[r2SCAN+rVV10] melt-quenched amorphous 57.8ZnO–15.6Ga2O3–19.7SiO2–6.9GeO2 (mol%) (remark: a learned potential made the glass; this method failed its lab check; its conductivities tend to be low): Allen-Feldman thermal conductivity at 300 K = 0.704 W/(m K), thermal diffusivity at 300 K = 0.286 mm²/s
[r2SCAN+rVV10] amorphous Hf50Mg50 oxide (remark: a learned potential made the glass; this method failed its lab check; its conductivities tend to be low): Allen-Feldman thermal conductivity at 300 K = 0.891 W/(m K), thermal diffusivity at 300 K = 0.341 mm²/s
[r2SCAN+rVV10] melt-quenched amorphous As15S85 (remark: a learned potential made the glass; this method failed its lab check; its conductivities tend to be low): Allen-Feldman thermal conductivity at 300 K = 0.151 W/(m K), thermal diffusivity at 300 K = 0.112 mm²/s
[r2SCAN+rVV10] melt-quenched amorphous 44.7Bi2O3–37.4ZrO2–17.9Ta2O5 (mol%) (remark: a learned potential made the glass; this method failed its lab check; its conductivities tend to be low): Allen-Feldman thermal conductivity at 300 K = 0.599 W/(m K), thermal diffusivity at 300 K = 0.277 mm²/s